Task: estimate the r²SCAN+U+rVV10 result for W5Li7O16 [P1].
Answer: volume of the conventional unit cell (28 atoms) 288.1 Å³ and volume per atom 10.29 Å³

Q: What does r²SCAN+rVV10 give for Ru2P2Se [P21]?
A: The volume of the conventional unit cell (40 atoms) is 610.8 Å³.

Task: estimate the PBE result for Al3SnTiZr3 [Pm].
Answer: volume of the conventional unit cell 154.8 Å³, number of formula units Z 1 and volume per atom 19.35 Å³

Q: What does GFN1-xTB (tight binding) give for ordered W0.75Mo0.25Se2 [Pmm2]?
A: The volume of the conventional unit cell (12 atoms) is 228.5 Å³.

Task: estimate the RPBE result for half-Heusler SnIrMn.
Answer: volume of the conventional unit cell 238.3 Å³ and number of formula units Z 4

Task: estimate the SevenNet-0 (machine-learned potential) result for TiRuO4 [Cmmm].
Answer: volume of the conventional unit cell 130.2 Å³ and number of atoms in the cell 12

Task: estimate the PBEsol result for In3P2Sb [I-4m2].
Answer: volume of the conventional unit cell 338.9 Å³ and number of atoms in the cell 12

Q: What does SOGGA give for Al3Cu3SeS5 [P31m]?
A: The volume of the conventional unit cell (12 atoms) is 222.7 Å³.

Q: What does HSE06 give for Pb3TeO4I2 [Amm2]?
A: The volume of the conventional unit cell is 454.7 Å³ and the number of atoms in the cell is 20.

Task: estimate the r²SCAN+U result for SrLa2Fe2O7 [P42/mnm].
Answer: volume of the conventional unit cell 632.2 Å³, number of formula units Z 4 and volume per atom 13.17 Å³

Q: What does PBEsol give for Sn4Pd7NiHf4 [P-43m]?
A: The volume of the conventional unit cell is 272.9 Å³ and the number of formula units Z is 1.

Q: What does r²SCAN give for SbPSe [P4/nmm]?
A: The volume of the conventional unit cell is 138.0 Å³ and the number of formula units Z is 2.

Q: What does r²SCAN give for ScAgAuAl [F-43m]?
A: The volume of the conventional unit cell is 280.2 Å³, the number of formula units Z is 4 and the volume per atom is 17.51 Å³.

Q: What does r²SCAN-L give for Ru9Mo2Nb [P-3m1]?
A: The volume of the conventional unit cell is 173.2 Å³ and the number of formula units Z is 1.

Task: estimate the PBE result for Au2K2GeSe4 [Fddd].
Answer: volume of the conventional unit cell (Z = 8) 2143 Å³ and volume per atom 29.77 Å³

Q: What does r²SCAN give for Sr4FeOSe4 [R-3m]?
A: The volume of the conventional unit cell (hexagonal axes) is 1589 Å³, the number of atoms in the cell is 60 and the volume per atom is 26.49 Å³.

Task: estimate the PBE+D3 result for MoVO5 [P4/n] (remark: D3 may have made this false).
Answer: volume of the conventional unit cell 190.8 Å³, number of atoms in the cell 14 and volume per atom 13.63 Å³

Task: estimate the r²SCAN result for TaMgO [Cm].
Answer: volume of the conventional unit cell (Z = 52) 1922 Å³

Q: What does r²SCAN+D3(BJ)-ATM give for Ba2ZrTiO6 [Pmm2]?
A: The volume of the conventional unit cell (10 atoms) is 138.9 Å³.

Q: What does r²SCAN give for Sc6Ni2Pd [Immm]?
A: The volume of the conventional unit cell is 692.3 Å³ and the number of atoms in the cell is 36.

Q: What does vdW-DF3-opt1 give for C5H4N2O2 [P21/m]?
A: The volume of the conventional unit cell is 239.9 Å³ and the number of formula units Z is 2.

Q: What does PBEsol give for CuO [P42/mmc]?
A: The volume of the conventional unit cell is 43.04 Å³ and the number of formula units Z is 2.

Q: What does r²SCAN give for GeBi2Se2Te2 [Imm2]?
A: The volume of the conventional unit cell (Z = 2) is 446.3 Å³.

Task: estimate the PBE result for CuSbTe2 [R3m].
Answer: volume of the conventional unit cell (hexagonal axes) 390.9 Å³ and number of formula units Z 3